GeBi2Te4 in R-3m, ultrathin sheet, 2 ML; rev-vdW-DF2; cleavage energy: 0.33 J/m^2
ordered InSe0.75S0.25 in Cm, ultrathin sheet, 2 ML; PBE+D3(BJ); cleavage energy: 0.30 J/m^2
MoW2S3Se3 in Cm, ultrathin sheet, 2 ML; PBE+D3(BJ); cleavage energy: 0.56 J/m^2
Janus PtSSe in P3m1, ultrathin sheet, 5 ML; PBE+D3(BJ); cleavage energy: 0.75 J/m^2
In2BiSbTe6 in Cm, ultrathin sheet, 2 ML; PBE+D3(BJ); cleavage energy: 0.44 J/m^2
HfSe2 in P63/mmc, sheet, 4 layers; PBE+D3(BJ); cleavage energy: 0.44 J/m^2
TiZrHf2S8 in P2/m, ultrathin sheet, 2 ML; r2SCAN+D3(BJ); cleavage energy: 0.37 J/m^2
beta-gallium monosulfide in P63/mmc, ultrathin sheet, 1 monolayer; PBE+D3(BJ); cleavage energy: 0.28 J/m^2
PtSnS4 in C2/m, ultrathin sheet, 2 ML; vdW-DF; cleavage energy: 0.28 J/m^2
WSSe in R3m, ultrathin sheet, 2 ML; PBE+D3(BJ); cleavage energy: 0.63 J/m^2
InGaS2 in R3m, sheet, 2 layers; PBE+D3(BJ); cleavage energy: 0.31 J/m^2
diarsenic trioxide (As2O3) in P21/c, ultrathin sheet, 2 ML; PET-OMAD-S+D3(BJ) (machine-learned potential) (remark: doubtful); cleavage energy: 0.47 J/m^2